Calculated properties

La2RhIn4Pb2 (space group I4/mmm), on the lattice of La2RhIn4Ge2
functional: r²SCAN
nearest-neighbor distance averaged over all atoms: 2.907 Å
mean bond length between the Pb site and its 9 nearest neighbours: 3.195 Å

YScSb (space group P4/nmm), (100) surface, 6.4 Å film
functional: r2SCAN+SOC
calculated electronic band gap: 0.0 eV

ordered BeGeAs0.5P1.5 (space group C2)
functional: HSE
calculated min. direct gap: 1.80 eV

Zn6RuSr2 (space group P-3m1)
functional: r²SCAN
compression modulus: 49 GPa

In2GeSe4 (space group C2/c)
functional: optB86b-vdW
calculated density: 5.86 g/cm3
E_hull (compound itself excluded from the hull): 12 meV per atom

TcCoAcO6 (space group P312)
functional: r2SCAN+U
avg. Bader vol. (Co): 7.1 Å^3
avg. Bader vol. (Ac): 22.3 Å^3
avg. Bader vol. (Tc): 9.1 Å^3
avg. Bader vol. (O): 13.3 Å^3

NbO5As (space group P4/n), Mo substitutional on As
functional: r2SCAN with HSE06 band edges
remark: further charges may be stable
emission FWHM at 300 K for hole capture in charge state 0: 0.69 eV

AuAgO2 (space group P2_1/c), n-type carriers
functional: HSE06 with spin–orbit coupling
Seebeck coefficient at 300 K and a carrier concentration of 1e+18 cm⁻³: -555 uV/K
Seebeck coefficient at 300 K and a carrier concentration of 1e+19 cm⁻³: -358 uV/K
Seebeck coefficient at 300 K and a carrier concentration of 1e+20 cm⁻³: -171 uV/K
Seebeck coefficient at 300 K and a carrier concentration of 1e+21 cm⁻³: -44 uV/K

HfBr2I2 (space group Cmmm), at the lattice parameters of PtBr2I2
functional: HSE06+D3(BJ)
calculated electronic band gap: 1.7 eV

ordered PbZr0.5Ti0.5O3 (space group R3m), Mo substitutional on Pb, Wyckoff position 3a (0, 0, 0)
functional: r2SCAN with HSE06 band edges
zero-phonon line for hole capture in charge state +2: 1.95 eV
PL band maximum ħω_max for radiative capture of a VBM hole in charge state +2: 0.69 eV
emission FWHM at 300 K for hole capture in charge state +2: 0.68 eV

ordered YNiI0.5Br0.5 (space group P3m1)
functional: r2SCAN+rVV10
calculated electronic band gap: 0.0 eV

MnSr2BaCl8 (space group P2/m)
functional: HSE
calculated electronic band gap: 5.3 eV

Y4CAsS2 (space group I4/mmm)
functional: r²SCAN
S-site Vzz: -1.83 ×10²¹ V/m²
S quadrupolar asymmetry parameter ηQ: 0.00
unsigned quadrupole coupling constant (QCC) of S: 3.08 MHz
frequency of the uppermost S NQR line: 1.54 MHz

Pd7Sb3 (space group C2/m)
functional: r²SCAN
Pd 4d PDOS per atom integrated over occupied states: 9.4
band center ε_4d − EF of occupied Pd states: -3.13 eV
Sb 5s PDOS per atom integrated over occupied states: 1.6
band center ε_5s − EF of occupied Sb states: -10.29 eV
Sb 5p PDOS per atom integrated over occupied states: 3.2
band center ε_5p − EF of occupied Sb states: -4.58 eV

Ni3RhGa4 (space group I4/mmm)
functional: r²SCAN
enthalpy of formation: -0.4 eV/atom

trigonal ZrSe2(0001)/cubic CsPbCl3(110) interface
functional: r2SCAN+rVV10
ideal work of separation (W_sep): 0.189 J/m2
shortest nearest-neighbour distance across the interface: 3.26 Å
interface dipole potential step ΔV: -0.357 eV